{"compound": "A15 vanadium-gallium", "method": "LDA", "unit cell volume [Å³]": 102.3, "number of formula units Z": 2}
{"compound": "tetragonal Ru2CoAl3", "space_group": "P4/mmm", "method": "r²SCAN", "unit cell volume [Å³]": 76.02, "number of formula units Z": 1, "volume per atom [Å³]": 12.67}